Calculated properties

At the r2SCAN, from the optical spectrum level, Li₂CaTl [Fm3̄m] shows an intraband plasma frequency of 4.16 eV.

According to r2SCAN, from the optical spectrum, PdBi [P63/mmc] has an intraband plasma frequency of 7.04 eV.

According to r2SCAN, from the optical spectrum, Ca3PbSn2 [Cmcm] has an intraband plasma frequency of 2.98 eV.

At the PBEsol, from the optical spectrum level, CaBC [P-6m2] (wavelength: 633, thickness: 10) shows an intraband plasma frequency of 5.19 eV.

At the r2SCAN, from the optical spectrum level, Sc2PbC [P63/mmc] shows an intraband plasma frequency of 4.59 eV.

According to r2SCAN+rVV10, from the optical spectrum, SbAs [Fm3̄m] has an intraband plasma frequency of 6.79 eV.

According to r2SCAN, from the optical spectrum, Na2Li2Cu4S5 [I-4m2] has an intraband plasma frequency of 2.40 eV.

According to r2SCAN+rVV10, from the optical spectrum, BiNbS₂ [P6̄m2] has an intraband plasma frequency of 5.25 eV.

According to PBEsol, from the optical spectrum, KNi₂As₂ [I4/mmm] (wavelength: 633, thickness: 10) has an intraband plasma frequency of 4.63 eV.

According to r2SCAN, from the optical spectrum, PtGe [P6₃/mmc] has an intraband plasma frequency of 7.52 eV.

According to r2SCAN+rVV10, from the optical spectrum, Zr2AlC MAX phase [P63/mmc] has an intraband plasma frequency of 3.92 eV.

At the r2SCAN, from the optical spectrum level, SrAlSn [P3m1] shows an intraband plasma frequency of 3.89 eV.

At the r2SCAN, from the optical spectrum level, Sr₃PdGa₅ [P6̄2m] shows an intraband plasma frequency of 4.37 eV.

According to PBE, from the optical spectrum, CaMg₂Cd₂ [P4/mbm] (wavelength: 633, thickness: 10) has an intraband plasma frequency of 5.32 eV.

According to PBEsol, from the optical spectrum, Pd6Zn2SiP [P4mm] (wavelength: 532, thickness: 10) has an intraband plasma frequency of 5.28 eV.

At the r2SCAN+rVV10, from the optical spectrum level, Sr2InN [Cmcm] shows an intraband plasma frequency of 2.53 eV.

At the r2SCAN, from the optical spectrum level, In₂Sb [I4/mmm] (wavelength: 532, thickness: 10) shows an intraband plasma frequency of 6.35 eV.

At the r2SCAN, from the optical spectrum level, Hf3SnC2 [P63/mmc] shows an intraband plasma frequency of 4.66 eV.

According to r2SCAN, from the optical spectrum, SrCaGa₂Si₂ [P6̄m2] has an intraband plasma frequency of 3.61 eV.

At the r2SCAN, from the optical spectrum level, LuHfN₂ [R3̄m] shows an intraband plasma frequency of 6.71 eV.

At the r2SCAN+rVV10, from the optical spectrum level, MgInN [P4/nmm] shows an intraband plasma frequency of 4.85 eV.

At the r2SCAN+rVV10, from the optical spectrum level, Hg₄BClF₃ [Pm] shows an intraband plasma frequency of 4.71 eV.

According to r2SCAN+rVV10, from the optical spectrum, RbRh₂As₂ [I4/mmm] has an intraband plasma frequency of 3.37 eV.

According to PBE, from the optical spectrum, CaCrC₂ [P6₃/mmc] (wavelength: 633, thickness: 10) has an intraband plasma frequency of 2.85 eV.